crystal, symmetry, functional, magnetic moment [μB per formula unit]
CsCdSb, P-6m2, r2SCAN+rVV10, 0.00